With GGA-PBEsol, we obtain for CuSn (P6/mmm, No. 191) an average DOS within approximately ±0.2 eV of the Fermi level of 0.395 states/eV per atom.

With r2SCAN+rVV10, we obtain for HfTe2 (P63mc) an average DOS within approximately ±0.2 eV of the Fermi level of 0.200 states/eV per atom.

Calculations on FeNi6Zn (P4/mmm, No. 123) with MS-PBEl yield an average DOS within approximately ±0.2 eV of the Fermi level of 0.485 states/eV per atom, a near-EF spin polarization of -27.98 % and a maximum local spin moment of 2.995 μB.

With WC, we obtain for V2GeN (P63/mmc) an average DOS within approximately ±0.2 eV of the Fermi level of 0.868 states/eV per atom.

With GGA-PBEsol, we obtain for YZr2Au3 (P4/mmm, No. 123) an average DOS within approximately ±0.2 eV of the Fermi level of 1.037 states/eV per atom.

With LDA, we obtain for Y2NiZn (P21/m, No. 11) an average DOS within approximately ±0.2 eV of the Fermi level of 0.863 states/eV per atom.

Calculations on Cd4Co (Ibam, No. 72) with HSE12 yield an average DOS within approximately ±0.2 eV of the Fermi level of 0.277 states/eV per atom, a near-EF spin polarization of -11.42 % and a maximum local spin moment of 1.748 μB.

With LDA, we obtain for GaCoF6 (R-3, No. 148) (at 7.5 GPa) an average DOS within approximately ±0.2 eV of the Fermi level of 0.875 states/eV per atom, a near-EF spin polarization of -99.67 % and a maximum local spin moment of 3.029 μB.

Calculations on CaPdAlSi2 (I-4m2) with GGA-PBEsol yield an average DOS within approximately ±0.2 eV of the Fermi level of 0.218 states/eV per atom, a VRH shear modulus G of 55.99 GPa, a VRH-averaged elastic modulus E of 142.1 GPa, a C11 of 165.8 GPa, a C12 of 51.45 GPa and a C13 of 71.23 GPa.

With r2SCAN+rVV10, we obtain for MnCo5Pd2 (I4/mmm, No. 139) an average DOS within approximately ±0.2 eV of the Fermi level of 0.531 states/eV per atom, a near-EF spin polarization of -50.16 % and a maximum local spin moment of 3.755 μB.

Calculations on ScZnGaAl (Pmmm, No. 47) with r²SCAN yield an average DOS within approximately ±0.2 eV of the Fermi level of 0.280 states/eV per atom and an average Fermi velocity of 8.132 10⁵ m/s.

With GGA-PBEsol, we obtain for AgIn2 (P4/nmm, No. 129) an average DOS within approximately ±0.2 eV of the Fermi level of 0.346 states/eV per atom, a direction-averaged ωp of 7.591 eV, a basal-plane Drude plasma energy ħω_p of 8.026 eV, a ħω_p,c of 6.638 eV, an orientationally averaged ρλ figure of merit of 11.14 10⁻¹⁶ Ω m² and a ρλ perpendicular to the c-axis of 10.04 10⁻¹⁶ Ω m².